Calculations on Sr3Pd2Sn3 (C2/m) with r2SCAN meta-GGA yield an electron occupation of the 4d subshell per palladium atom of 9.5, a palladium 4d band centre (filled states only, Fermi level at zero) of -3.18 eV, an electron occupation of the 5s subshell per tin atom of 1.7, a tin 5s band centre (filled states only, Fermi level at zero) of -7.13 eV, an electron occupation of the 5p subshell per tin atom of 3.3 and a tin 5p band centre (filled states only, Fermi level at zero) of -1.92 eV. Calculations on Tl3OCl (P6_3/mmc) with r²SCAN+rVV10 yield an electron occupation of the 6s subshell per thallium atom of 1.7, an occupied Tl 6s band centre relative to the VBM of -4.17 eV, an electron occupation of the 6p subshell per thallium atom of 0.8, an occupied Tl 6p band centre relative to the VBM of -3.40 eV, an electron occupation of the 2p subshell per oxygen atom of 4.9 and an occupied O 2p band centre relative to the VBM of -2.27 eV.